First-principles data

[r2SCAN meta-GGA] CaO, +1.8% [110]/[001] shear strain: avg. NN distance rNN = 2.397 Å, shortest bond length from O to its first coordination sphere = 2.397 Å, longest O–X distance (X = first-shell neighbor) = 2.398 Å
[r2SCAN meta-GGA] NbRb3O8 in I-42m, No. 121, with the lattice vectors of K3NbO8: avg. NN distance rNN = 1.828 Å, mean first-shell distance at the Rb site = 2.920 Å
[r2SCAN meta-GGA] Y2NiPdAs2 in Pmc21, +1.6% uniaxial strain along [010], other dimensions held: avg. NN distance rNN = 2.595 Å, shortest bond length from Ni to its first coordination sphere = 2.346 Å, longest Ni–X distance (X = first-shell neighbor) = 2.347 Å
[r2SCAN meta-GGA] La3ZnIn2 in P-3m1, (10-10) surface, 9.4 Å film: avg. NN distance rNN = 3.222 Å, z_max − z_min of the slab's atomic positions = 7.554 Å, minimum nearest-neighbour distance = 3.162 Å
[r2SCAN meta-GGA] Pb2PdNiO8 in Imm2, No. 44, with the lattice vectors of NiPdSn2O8: avg. NN distance rNN = 1.898 Å, average Pb-site bond length (6 nearest neighbors) = 2.083 Å
[r2SCAN meta-GGA] NiPtZr2Si4 in Cmc21, No. 36, +2.25% equibiaxial strain in (001), other strain components zero: avg. NN distance rNN = 2.509 Å, shortest bond length from Si to its first coordination sphere = 2.394 Å, longest Si–X distance (X = first-shell neighbor) = 3.094 Å
[DFT (PBEsol)] TiCdO3 in Pna21, No. 33, -2.25% equibiaxial strain in (010), other strain components zero: avg. NN distance rNN = 1.993 Å, shortest bond length from Ti to its first coordination sphere = 1.934 Å, longest Ti–X distance (X = first-shell neighbor) = 1.950 Å
[DFT (PBEsol)] (100)-oriented Au3Ti2 surface in P4/nmm, No. 129, slab thickness = 11.8 Å: avg. NN distance rNN = 2.694 Å, z_max − z_min of the slab's atomic positions = 10.19 Å, minimum nearest-neighbour distance = 2.635 Å
[DFT (PBEsol)] Sn3HfSe8, sheet: avg. NN distance rNN = 2.689 Å, geometric thickness (center to center of the outermost atoms) = 3.214 Å, unit cell dimension a = 3.760 Å, lattice constant b = 13.22 Å, average Hf-site bond length (6 nearest neighbors) = 2.675 Å
[r2SCAN meta-GGA] CdSnS2 in P-3m1, No. 164, with the lattice vectors of SnHgS2: avg. NN distance rNN = 2.853 Å, average Cd-site bond length (12 nearest neighbors) = 3.713 Å
[r2SCAN meta-GGA] Sn6AuPd in R-3, No. 148, with the lattice vectors of NiAuSn6: avg. NN distance rNN = 2.653 Å, average Pd-site bond length (6 nearest neighbors) = 2.639 Å
[r2SCAN meta-GGA] Mg3Zn2S3Se2 in R3m, on the lattice of Cd3Zn2S3Se2: avg. NN distance rNN = 2.455 Å, average Mg-site bond length (4 nearest neighbors) = 2.527 Å
[r2SCAN meta-GGA] (110)-oriented IrMoTaTi surface in F-43m, No. 216, slab thickness = 8.9 Å: avg. NN distance rNN = 2.651 Å, z_max − z_min of the slab's atomic positions = 6.658 Å, minimum nearest-neighbour distance = 2.587 Å
[r2SCAN meta-GGA] NiFr2F5 in P4/mmm, No. 123, with the lattice vectors of Fr2PdF5: avg. NN distance rNN = 2.207 Å, average Ni-site bond length (6 nearest neighbors) = 1.932 Å
[r²SCAN+D3(BJ)] HfTi2VSe8 in P2/m, sheet, 1 layer: avg. NN distance rNN = 2.549 Å, geometric thickness (center to center of the outermost atoms) = 3.111 Å, unit cell dimension a = 6.161 Å, lattice constant b = 7.127 Å
[r2SCAN meta-GGA] (100)-oriented W2TaB4 surface in Immm, No. 71, slab thickness = 7.7 Å: avg. NN distance rNN = 2.027 Å, z_max − z_min of the slab's atomic positions = 6.266 Å, minimum nearest-neighbour distance = 1.790 Å
[DFT (PBEsol)] IrW, (110) film, t ≈ 8 Å, outermost Ir atoms replaced with Al: avg. NN distance rNN = 2.610 Å, geometric thickness (center to center of the outermost atoms) = 6.956 Å, shortest interatomic distance between a substituted site and the remainder of the film = 2.675 Å
[r²SCAN+D3(BJ)] OsO2Cl2 in I4/mmm, sheet, 3 layers: avg. NN distance rNN = 2.035 Å, geometric thickness (center to center of the outermost atoms) = 18.76 Å, average layer spacing d_avg = 7.068 Å
[r2SCAN meta-GGA] (0001)-oriented Cu3Rh3Ir surface in P63/m, No. 176, slab thickness = 10.8 Å: avg. NN distance rNN = 2.571 Å, z_max − z_min of the slab's atomic positions = 8.639 Å, minimum nearest-neighbour distance = 2.510 Å
[r2SCAN meta-GGA] PbZn4Au5 in P4/mmm, No. 123, with the lattice vectors of Au5Zn4Ge: avg. NN distance rNN = 2.714 Å, average Pb-site bond length (14 nearest neighbors) = 3.202 Å
[DFT (PBEsol)] (110)-oriented Au2ZrMg3 surface in Pmc21, No. 26, slab thickness = 8.1 Å: avg. NN distance rNN = 2.751 Å, z_max − z_min of the slab's atomic positions = 7.819 Å, minimum nearest-neighbour distance = 2.551 Å
[r2SCAN meta-GGA] Al5Ru3 in C2/m, No. 12, with the lattice vectors of Ni3Al5: avg. NN distance rNN = 2.446 Å, average Ru-site bond length (12 nearest neighbors) = 2.602 Å
[r2SCAN meta-GGA] Ag2PtTi in P21/m, No. 11, with the lattice vectors of TiPtCo2: avg. NN distance rNN = 2.566 Å, average Ag-site bond length (12 nearest neighbors) = 2.657 Å
[r2SCAN meta-GGA] Sc4GeO8 in C2/m, No. 12, with the lattice vectors of Ga4GeO8: avg. NN distance rNN = 1.919 Å, mean first-shell distance at the Sc site = 2.070 Å
[DFT (PBEsol)] (110)-oriented Ni3Fe2Mn5 surface in Cmmm, No. 65, slab thickness = 6.9 Å (remark: doubtful): avg. NN distance rNN = 2.343 Å, z_max − z_min of the slab's atomic positions = 6.453 Å, minimum nearest-neighbour distance = 2.177 Å
[r2SCAN meta-GGA] ordered Mg0.25Zn0.75O in P-4m2, No. 115, +3% equibiaxial strain in (001), other strain components zero: avg. NN distance rNN = 2.011 Å, shortest bond length from O to its first coordination sphere = 2.004 Å, longest O–X distance (X = first-shell neighbor) = 2.021 Å
[r2SCAN meta-GGA] CoCa3C4 in C2/m, No. 12, +1% equibiaxial strain in (100), other strain components zero: avg. NN distance rNN = 1.840 Å, shortest bond length from Co to its first coordination sphere = 1.803 Å, longest Co–X distance (X = first-shell neighbor) = 1.803 Å
[DFT (PBEsol)] (110)-oriented half-Heusler BiPdGd surface, slab thickness = 11.8 Å: avg. NN distance rNN = 2.810 Å, z_max − z_min of the slab's atomic positions = 9.731 Å, minimum nearest-neighbour distance = 2.699 Å
[r2SCAN meta-GGA] (100)-oriented AlZn3La surface in I4mm, No. 107, slab thickness = 4.3 Å: avg. NN distance rNN = 2.670 Å, z_max − z_min of the slab's atomic positions = 2.376 Å, minimum nearest-neighbour distance = 2.546 Å
[r2SCAN meta-GGA] TiPtAuCu in I-4m2, (100) surface, 7.8 Å film: avg. NN distance rNN = 2.643 Å, z_max − z_min of the slab's atomic positions = 6.177 Å, minimum nearest-neighbour distance = 2.568 Å
[r²SCAN+rVV10] GeMoSe3Te in Pm, No. 6, with the lattice vectors of SnMoSe3Te: avg. NN distance rNN = 2.570 Å, average Ge-site bond length (6 nearest neighbors) = 2.742 Å
[DFT (PBEsol)] Ti5VAlC3 in R3m, +1% uniaxial strain along [0001], other dimensions held: avg. NN distance rNN = 2.239 Å, shortest bond length from Ti to its first coordination sphere = 2.048 Å, longest Ti–X distance (X = first-shell neighbor) = 2.170 Å